DFT results

SnGe2 (space group I41/amd), (001) surface, 18.0 Å film, hydrogen-capped by DFT (r2SCAN) → distance between the film's outermost nuclei other than H 16.49 Å, shortest distance between two atoms other than H 2.512 Å